At the r2SCAN+rVV10 level, Tl2Hg2PaI6 (C2/m) shows an energy of formation of -0.71 eV per atom. According to DFT (r2SCAN), KLiZnGeP4 (#82) has a computed least direct gap of 2.21 eV. According to DFT (r2SCAN), Li2ZrN2 (#164) has an isochoric specific heat at 298 K of 0.666 J/(g K). At the r2SCAN+U level, SnV6O12 (#148) shows an energy of formation of -2.37 eV per atom. According to DFT (r2SCAN), La2IrCu (P4/mmm) has a quadrupole coupling size (Cu) of 2.72 MHz and a highest NQR line (Cu) of 1.36 MHz. According to DFT (r2SCAN), Mn2Au3Si (#194) has a volume of 16.9 Å³ per atom. According to r2SCAN+rVV10 shifted to the HSE06 gap, KGa3Br8 (#12) has an onset of direct absorption at 1 per μm of 4.10 eV, a computed onset above band gap of 0.04 eV, an onset of direct absorption at 10 per μm of 4.25 eV, a direct absorption at 589 nm of 0.00 per μm and an efficiency of an ideal solar cell 0.5 μm thick by direct absorption of 0.0 %. According to r2SCAN+rVV10, YIrBi (#216) has an absorption of a small sphere in water (400 to 700 nm) of 13 μm²/μm³ and an absorption of a small sphere in water (700 to 1350 nm) of 12 μm²/μm³.